r2SCAN gives Na_i at the SiO2/Si0.75Ge0.25(001) heterointerface (at a coverage of 0.83 × 10¹⁴ atoms cm⁻²) (remark: an idealized interface; this method failed its lab check) a ΔE_seg (Si0.75Ge0.25 bulk → interface) of -2.46 eV.